First-principles data

r2SCAN with the RPA's correction gives a neutral vacant Si site (Va(Si)) in FeSi-type osmium monosilicide an energy of a vacancy of the most electronegative element with the RPA's correction of 2.76 eV.